compound & symmetry & theory & result \\
\hline
YbO & Fm-3m & HSE06 & net magnetic moment 0.00 μB per formula unit \\
NbMoSi2N5 & P3m1 & r2SCAN & total magnetic moment per formula unit 0.00 μB \\
rhombohedral lead zirconate & R3c & r2SCAN & total spin moment 0.00 μB per formula unit \\
Y11ThTa3TcO28 & P1 & r2SCAN & total magnetic moment per formula unit 0.00 μB \\